tetragonal Y4HfN5 (I4, no. 79) was studied in r²SCAN, where its cell volume equals 277.8 Å³, its number of formula units Z equals 2 and its volume per atom equals 13.89 Å³. Within r²SCAN, K3CaF6 (P21/c) is found to have a cell volume of 369.4 Å³ and a number of atoms in the cell of 20. Within HSE, tetragonal ordered Cd0.75Hg0.25Pt (I4/mmm, no. 139) is found to have a cell volume of 274.7 Å³ and a number of atoms in the cell of 16. double perovskite LiBa2ReO6 was studied in SevenNet-l3i5 (machine-learned potential), where its cell volume (Z = 4) equals 558.4 Å³.